Simulation summary

AM05 gives Ta<sub>4</sub>CN (P-3m1) a volume of the unit cell of 80.14 Å³, a number of formula units Z of 1 and a volume per atom of 13.36 Å³.